DFT results

compound & symmetry & case & theory & result \\
\hline
CuAu-ordered In0.5Al0.5As & - & hydrogen in an interstitial position & DD-RSH-CAM & charge-state transition level (-1/+1) referenced to the VBM 1.01 eV; charge-state transition level (-1/+1) under the CBM 0.67 eV \\
Y3ScO6 & Cmc21, orthorhombic & substitutional zirconium on the yttrium site, Wyckoff site 8b, x = 0.2, y = 0.39, z = 0.05 & DD-RSH-CAM & charge-state transition level (0/+1) referenced to the VBM 5.76 eV; charge-state transition level (0/+1) under the CBM 1.01 eV; charge-state transition level (-1/0) referenced to the VBM 6.33 eV \\